Calculated properties

Compound; Symmetry; Theory; Result; expt.
Co2Si5O12; I222; r2SCAN+U; "largest local moment 2.50 μB; magnetization 0.00 T; energy of the lowest non-ferromagnetic order relative to the ferromagnetic state -13 meV per magnetic atom"; -
LiBO2 (lithium metaborate); P-4m2; r²SCAN; "density 2.94 g/cm^3; cohesive energy 5.76 eV atom⁻¹"; LiBO2 (P21/c): density = 2.18 g/cm³
Ga4ZnCo2Ge; C2/m; r²SCAN; formation energy per atom -0.1 eV atom⁻¹; -
Pd2Ni3Sb6; P3m1; r²SCAN; net spin moment 0.0 μ_B/atom; -